DFT results

r²SCAN+rVV10 predicts that PaOSeCl (R3m) has a calculated bandgap of 1.5 eV.
EAM (force field) gives Ti2AuAg (I4/mmm) a Hill shear modulus of 27.69 GPa, a Young's modulus (Voigt–Reuss–Hill average) of 77.11 GPa, a ν (Hill average) of 0.392, a polycrystalline P-wave velocity of 4.085 km s⁻¹, a shear sound speed (polycrystalline) of 1.719 km s⁻¹ and a Debye characteristic temperature from elastic data of 221.9 K.